Calculated properties

KAuTe (space group Pmc21) by GGA-PBE -> ρ_calc 5.77 g/cm³, formation energy with respect to competing phases 12 meV per atom, cohesive energy 2.78 eV per atom
CaCd2 (space group P63/mmc) by r²SCAN -> ρ_calc 5.90 g/cm³, Fermi-level density of states 0.40 per eV per atom
cubic zinc telluride by GGA-PBEsol -> ρ_calc 5.735 g/cm³, mean NN distance 2.628 Å, a-axis length 6.069 Å, shortest Zn–X distance (X any atom) 2.628 Å; vs lab value: density = 5.7 g/cm³ (300 K), a = 6.104 Å (sphalerite)
chromium beryllium boride (Cr2BeB6) (space group #191), spin polarization neglected by r²SCAN -> ρ_calc 4.53 g/cm³, cohesive energy 5.45 eV per atom, Fermi-level density of states 0.443 per eV per atom
GeAsTe (space group #164) by r2SCAN+D4 -> ρ_calc 5.88 g/cm³, Fermi-level density of states 0.044 per eV per atom
cesium peroxide (space group #71) by r2SCAN+rVV10 -> ρ_calc 4.86 g/cm³, formation energy with respect to competing phases -88 meV per atom, cohesive energy 3.04 eV per atom; vs lab value: density = 4.74 g/cm³ (powder, X-ray density)
CaMo2O7 (space group P-1) by r²SCAN -> ρ_calc 4.42 g/cm³, cohesive energy 5.73 eV per atom
PtHg (space group P4/mmm) by GGA-PBE -> ρ_calc 18.18 g/cm³, formation energy with respect to competing phases 113 meV per atom, cohesive energy 2.82 eV per atom, Fermi-level density of states 0.27 per eV per atom